{"compound": "Ga4SnO7", "space_group": "Pmn21", "system": "Ga on Sn's site", "method": "r2SCAN with HSE06 band edges", "zero-phonon line for hole capture in charge state -1 [eV]": 2.51, "relaxation energy E_rel (hole capture, initial charge -1) [eV]": 1.27, "average phonon energy for hole capture in charge state -1 [meV]": 44, "lower bound on the Huang–Rhys factor S for hole capture in charge state -1": 28.5, "classical nonradiative hole-trapping barrier (defect charge -1 before capture) [eV]": 0.30, "vertical emission energy for radiative hole capture by the -1 state [eV]": 1.24}
{"compound": "kesterite AgCuZnSnSe4", "system": "antimony replacing tin", "method": "r2SCAN+rVV10 with HSE06 band edges", "zero-phonon line for hole capture in charge state 0 [eV]": 0.47, "relaxation energy E_rel (hole capture, initial charge 0) [eV]": 0.10, "vertical emission energy for radiative hole capture by the 0 state [eV]": 0.37, "emission linewidth at room temperature for hole capture by the 0 charge state [eV]": 0.17}